First-principles data

Crystal  Space group  Method  Resistivity times mean free path along worst axis [×10⁻¹⁶ Ω m²]
Nb4CoSi  No. 124  r²SCAN  20.0